PtTi3Te6 (R-3) was studied in DFT-r2SCAN, where its formation energy equals -0.70 eV per atom.

Within r²SCAN+rVV10, tetragonal GaPdRhZn (110) (P4mm) (8.6 Å thick) is found to have a surface energy of 1.68 J/m².